Simulation summary

| formula | space group | functional | result |
|---|---|---|---|
| InOCl on GeSe | - | r²SCAN+rVV10 with HSE06 band edges | CBO (InOCl relative to GeSe) -1.27 eV |
| LaY3Cu2 | P4/mmm | r2SCAN | ⟨q_Bader⟩(La) -0.23 e; ⟨q_Bader⟩(Y) 1.23 e; ⟨q_Bader⟩(Cu) -1.73 e |
| La3MnO6 | Cmc21 | r²SCAN+U and HSE06 | maximum longitudinal piezoelectric stress coefficient 0.21 C/m²; max. longitudinal piezo coefficient d 0.9 pC/N; maximum shear piezoelectric coefficient d 2.6 pC/N; absolute value of the hydrostatic piezoelectric modulus d_h 2.4 pC/N; max. longitudinal piezo voltage constant g 5.7 mV m/N; largest squared thickness coupling factor 0.1 % |
| LiZrRuSb | F-43m | r2SCAN | energy above hull (E_hull) 28 meV per atom; atomisation energy per atom 4.73 eV/atom; density 8.05 g/cc; energy of formation including the spin-orbit interaction -0.698 eV/atom |